DFT results

crystal & space group & functional & result \\
\hline
TbErI6 & C2 & r²SCAN+rVV10 & effective mass of electrons along the crystallographic b axis 0.58 m_0; conduction-band effective mass at 10° from [101] 0.72 m_0; conduction-band effective mass at 10° from [10−1] 1.5 m_0 \\
AgNa3O2 & Ibam, no. 72 & DFT (r2SCAN) & electron effective mass along [100] 0.61 m_0; effective mass of electrons along the crystallographic b axis 0.72 m_0; m_e*[001] 0.77 m_0 \\
TbHICl & R3m, no. 160 & r²SCAN+rVV10 & electron effective mass in the ab plane 1.6 m_0; m_e*[001] 1.0 m_0 \\
TlTaO4 & P2/c & DFT (r2SCAN) & electron effective mass m* parallel to the reciprocal axis a* 0.43 m_0; effective mass of electrons along the crystallographic b axis 0.81 m_0; m_e*[001] 3.1 m_0 \\
CsH5I2O6F4 & P2_1/c, no. 14 & DFT (r2SCAN) & electron effective mass along [100] 0.50 m_0; effective mass of electrons along the crystallographic b axis 2.4 m_0 \\
CrLi4GeO6 & C2, no. 5 & r²SCAN+U & conduction-band effective mass at 10° from [101] 4.3 m_0; effective mass of electrons along the crystallographic b axis 12 m_0; conduction-band effective mass at 9° from [10−1] 17 m_0 \\
RhAgCaF6 & P4_2nm, no. 102 & DFT (r2SCAN) & electron effective mass in the ab plane 5.1 m_0; m_e*[001] 30 m_0 \\
BaLi2GeSe3S & Cm, no. 8 & r²SCAN+rVV10 & electron effective mass m_e* at 2° from a 0.36 m_0; effective mass of electrons along the crystallographic b axis 0.45 m_0; m_e* (2° from c*) 0.46 m_0 \\
ErKP2S7 & P2_1/c, no. 14 & DFT (r2SCAN) & effective mass of electrons at an angle of 5° to the crystallographic c axis 1.9 m_0; effective mass of electrons along the crystallographic b axis 3.7 m_0; electron effective mass at 5° from the normal to the bc plane 5.9 m_0 \\
Pb3Ra2O8 & C2/m, no. 12 & DFT (r2SCAN) & effective mass of electrons along the crystallographic b axis 0.32 m_0; effective mass of electrons at an angle of 9° to the crystallographic c axis 0.36 m_0; electron effective mass at 9° from the normal to the bc plane 0.41 m_0 \\
C13H15NO & P-1 & r²SCAN+rVV10 & conduction-band effective mass at 22° from [01−1] 2.0 m_0; conduction-band effective mass at 9° from [1−1−1] 4.2 m_0; electron effective mass m_e* at 14° from a 7.4 m_0 \\
CoTlKCl4 & P2_1/m, no. 11 & r²SCAN+U+rVV10 & effective mass of electrons at an angle of 14° to the crystallographic c axis 19 m_0; effective mass of electrons along the crystallographic b axis 49 m_0 \\
LiAgPa2O6 & R3 & DFT (r2SCAN) & electron effective mass in the ab plane 3.2 m_0; m_e*[001] 2.4 m_0 \\
C3H5CdCl3N2 & C2/c, no. 15 & r²SCAN+rVV10 & effective mass of electrons along the crystallographic b axis 2.2 m_0; effective mass of electrons at an angle of 18° to the crystallographic c axis 15 m_0; electron effective mass at 18° from the normal to the bc plane 35 m_0 \\
Li3VO4·6H2O & R3 & DFT (r2SCAN) & electron effective mass in the ab plane 19 m_0; m_e*[001] 17 m_0 \\
K3MgPu2O9 & P-3m1 & DFT (r2SCAN) & electron effective mass in the ab plane 3.6 m_0; m_e*[001] 28 m_0 \\
Zn2CuCsCl6 & C2/c, no. 15 & r²SCAN+rVV10 & m_e* (29° from c*) 0.43 m_0; conduction-band effective mass at 5° from [10−1] 0.52 m_0; effective mass of electrons along the crystallographic b axis 0.58 m_0 \\
NpTh2BaN5 & Immm, no. 71 & DFT (r2SCAN) & m_e*[001] 0.27 m_0; effective mass of electrons along the crystallographic b axis 1.1 m_0; electron effective mass along [100] 1.2 m_0 \\
SeBr3Cl & Pmn2_1, no. 31 & r²SCAN+rVV10 & electron effective mass along [100] 0.63 m_0; m_e*[001] 3.0 m_0; effective mass of electrons along the crystallographic b axis 32 m_0 \\
BeNa3O3 & P2_1/c, no. 14 & DFT (r2SCAN) & effective mass of electrons along the crystallographic b axis 4.7 m_0; m_e* (7° from c*) 16 m_0; electron effective mass m_e* at 7° from a 48 m_0 \\
CeLaBr6 & P-6, no. 174 & r²SCAN+U & m_e*[001] 29 m_0 \\
ThK4Se4 & C2/m, no. 12 & r²SCAN+rVV10 & m_e* (14° from c*) 0.61 m_0; effective mass of electrons along the crystallographic b axis 0.67 m_0; electron effective mass m_e* at 14° from a 0.68 m_0 \\
UAc2O6 & Immm, no. 71 & DFT (r2SCAN) & electron effective mass along [100] 1.8 m_0 \\
C13H11CdCl2NO5 & P21 & r²SCAN+rVV10 & electron effective mass along [100] 6.0 m_0; effective mass of electrons along the crystallographic b axis 16 m_0 \\
scheelite-type sodium technetate(VII) & - & DFT (r2SCAN) & electron effective mass in the ab plane 2.3 m_0; m_e*[001] 5.2 m_0 \\
PrY3S6 & P21/m & DFT (r2SCAN) & effective mass of electrons along the crystallographic b axis 0.43 m_0; m_e* (10° from c*) 0.93 m_0; electron effective mass m_e* at 10° from a 1.5 m_0 \\
RbAgCdSe2 & Cmme & r²SCAN+rVV10 & effective mass of electrons along the crystallographic b axis 0.19 m_0; electron effective mass along [100] 0.33 m_0; m_e*[001] 0.37 m_0 \\
Mg4RbSb2As & P4/mmm, no. 123 & r²SCAN+rVV10 & electron effective mass in the ab plane 0.38 m_0; m_e*[001] 0.22 m_0 \\
Th2NaP3 & Immm, no. 71 & r²SCAN+rVV10 & electron effective mass along [100] 0.23 m_0; m_e*[001] 0.32 m_0; effective mass of electrons along the crystallographic b axis 1.0 m_0 \\
Fe4OF6 & P42/nmc & r²SCAN+U & electron effective mass in the ab plane 0.51 m_0; m_e*[001] 0.48 m_0 \\
CdMg3Te4 & P-4m2, no. 115 & r²SCAN+rVV10 & electron effective mass in the ab plane 0.19 m_0; m_e*[001] 0.21 m_0 \\
CuRbSe4 & P2_12_12_1, no. 19 & r²SCAN+rVV10 & electron effective mass along [100] 0.26 m_0; effective mass of electrons along the crystallographic b axis 7.0 m_0; m_e*[001] 8.6 m_0 \\